When PN2H (P212121) is calculated with r2SCAN meta-GGA, the αe is 1.61, the electron polaron stabilization energy is 178 meV, the dimensionless Fröhlich hole–phonon coupling constant is 1.80, the hole polaron binding energy is 199 meV and the polaronic hole mass is 2.1 m₀.